First-principles data

Task: estimate the HSE06 result for monoclinic ordered Hf<sub>2.5</sub>Zr<sub>0.5</sub>N<sub>2</sub> [C2/m].
Answer: computed bandgap energy 0.0 eV

Task: estimate the r2SCAN+rVV10 with HSE06 band edges result for Pbam Pb3O4(100) on P42/mnm SnO2(110).
Answer: VBO (Pb<sub>3</sub>O<sub>4</sub> relative to SnO<sub>2</sub>) 1.80 eV and CBO (Pb<sub>3</sub>O<sub>4</sub> relative to SnO<sub>2</sub>) 0.691 eV

Q: What does r2SCAN+U give for monoclinic MnP<sub>2</sub>O<sub>6</sub> [C2/c]?
A: The average on-site force constant of Mn is 149 N/m, the average on-site force constant of P is 1016 N/m and the average on-site force constant of O is 386 N/m.

Q: What does HSE06 give for chalcopyrite In<sub>0.5</sub>Al<sub>0.5</sub>As?
A: The computed bandgap energy is 1.6 eV.